compound & space group & functional & energy of the lowest non-altermagnetic order relative to the lowest altermagnetic order [meV per magnetic atom] \\
\hline
CoO & P42/mnm & r2SCAN+U & -17.2 \\
MnCrF$_{5}$ & No. 15 & r2SCAN+U & -1.9 \\